NaCdO [P4/nmm] by hybrid DFT (HSE06) → atomic volume 22.2 Å^3/atom
Bi₄GeTe₇ [#164] by vdW-DF-cx → density ρ 7.66 g/cc, formation energy with respect to competing phases 1 meV atom⁻¹; vs expt.: density 7.638 g/cm³ (trigonal, calculated from X-ray cell)
fcc calcium [#225], (001) in-plane biaxial strain of -4.5% by DFT (LDA) → in-plane ρλ product 14.38 10⁻¹⁶ Ω m², ρλ along the c-axis 16.14 10⁻¹⁶ Ω m²
YMgPb [P4/nmm] by DFT (r2SCAN) → E_f -0.48 eV per atom
Ni₃MnH₄ [#221] by DFT (r2SCAN) → density ρ 7.31 g/cc, cohesive energy E_c 3.36 eV per atom, electronic density of states at the Fermi level N(E_F) 0.337 per eV per atom
niobium pentabromide (NbBr₅) [#12] by hybrid DFT (HSE06) → calculated smallest direct gap 2.46 eV
RuAgF₆ [#132] by DFT-PBE → calculated band-gap energy 1.13 eV
rock-salt tin antimonide [#225] by DFT-PBE → density of states within about 0.2 eV of the Fermi energy 0.468 states/eV per atom, mean Fermi velocity ⟨v_F⟩ 13.10 10⁵ m/s
alpha-beryllium sulphate, (001) in-plane biaxial strain of +1% by DFT-PBEsol → B_0 31 GPa
WScO₄ [#2] by hybrid DFT (HSE06) → calculated smallest direct gap 2.11 eV
Bi4SeTe5 [P2/m], sheet, 1 layer by PET-OMat-S+D3(BJ) (machine-learned potential) → cleaving energy 0.41 J/m²
CsCl-type CdLa by DFT (r2SCAN) → magnetic moment 0.21 μ_B/atom